| Crystal | Symmetry | Theory | Result |
|---|---|---|---|
| Pt5Cu | P-6m2, no. 187 | DFT (PBEsol) | unit cell volume 87.48 Å³; number of atoms in the cell 6 |
| Ba2AuP | R3m | DFT (PBEsol) | unit cell volume (hexagonal axes) 417.2 Å³; number of atoms in the cell 12 |
| scheelite-type BaWO4 | I41/a, no. 88 | HSE06 hybrid DFT | unit cell volume (24 atoms) 407.3 Å³; volume per atom 16.97 Å³ |
| Ta2W3Mo4 | P-3m1, no. 164 | EAM (force field) | unit cell volume 146.1 Å³; number of formula units Z 1 |
| ZrTiN2 | R-3m | DFT (PBEsol) | unit cell volume (hexagonal axes) 126.6 Å³; number of formula units Z 3; volume per atom 10.55 Å³ |
| ordered Mg0.75Zn0.25Se | P-43m, no. 215 | r²SCAN+rVV10 | unit cell volume 201.0 Å³; number of atoms in the cell 8 |
| LaBi5Se4S4 | R-3m, no. 166 | r²SCAN+rVV10 | unit cell volume (hexagonal axes, Z = 6) 2381 Å³ |
| TiMoGe2Si2 | F222, no. 22 | HSE06 hybrid DFT | unit cell volume 346.3 Å³; number of formula units Z 4; volume per atom 14.43 Å³ |
| Pt2SeS | Fmmm, no. 69 | OFR2 | unit cell volume 638.0 Å³; number of formula units Z 8 |
| CdCl2-type NiCl2 | R-3m, no. 166 | PBE+D3(BJ) | unit cell volume (hexagonal axes, Z = 3) 175.9 Å³ |
| Ag | R-3m, no. 166 | EAM (force field) | unit cell volume (hexagonal axes, 9 atoms) 154.6 Å³ |
| zinc-blende GaN | - | vdW-DF3-opt2 | unit cell volume 92.27 Å³; number of atoms in the cell 8 |